Calculated properties

BaSb2O6 [#162] by HSE06 -> unit cell volume (9 atoms) 142.1 Å³, volume per atom 15.79 Å³
intermetallic Ta2V3W [#166] by PBEsol -> volume of the conventional unit cell (hexagonal axes, Z = 3) 274.0 Å³
Al2GeSe [Pmmm] by PBEsol -> unit cell volume 75.08 Å³, number of formula units Z 1
intermetallic YZr3 [#194] by PET-OMat-S (machine-learned potential) -> volume of the unit cell (8 atoms) 201.1 Å³, volume per atom 25.14 Å³